Calculated properties

With r2SCAN (on a learned potential's structures, which DFT didn't relax again where its forces were small, with any size correction from that potential's own relaxations), we obtain for Hf3 O8 Sn1 in P2 (ion: O, by: vacancy, directions: 3) a migration barrier for O by vacancies in all three directions of 1.19 eV.